F3LiMn [Cc] by r²SCAN+U => calculated density 3.55 g/cc, decomposition energy (negative if stable) 27 meV atom⁻¹
LuSiV [P-62m] by DFT-r2SCAN => calculated density 7.66 g/cc, decomposition energy (negative if stable) 48 meV atom⁻¹, cohesive energy 5.17 eV/atom, Fermi-level density of states 0.66 per eV per atom